rhombohedral Sr$_2$Ni$_5$Si$_3$ [R$\bar{3}$m]
functional: r2SCAN+rVV10
magnetization M: 0.0 μB/atom

cubic CaYSn$_6$ [Fm$\bar{3}$m]
functional: isotropic Eliashberg theory in PBEsol
isotropic Eliashberg T$_c$: 3.0 K

tetragonal BeZnS$_2$ [P$\bar{4}$m2], -0.5% uniaxial strain parallel to [100]
functional: r2SCAN0
calculated minimum vertical band gap: 5.122 eV

double perovskite Sr$_2$ZnTeO$_6$ [I4/m]
functional: r2SCAN+rVV10
crystallographic density D$_x$: 6.20 g/cm3
energy relative to the most stable decomposition products: -7 meV/atom
atomization energy per atom: 4.82 eV per atom